Calculated properties

formula; symmetry; case; functional; electron mobility at 900 K (AMSET) [cm² V⁻¹ s⁻¹]; Seebeck coefficient calculated with AMSET at 900 K and an electron concentration of 10¹⁹ cm⁻³ [μV K⁻¹]; maximum n-type power factor at 900 K (AMSET) [μW/(cm K²)]
AgCuB2Se4; I-4; temperature: 900, carriers: electrons, doping: 19; AMSET, without screening, in r2SCAN with spin-orbit coupling; 34; -454; 32.2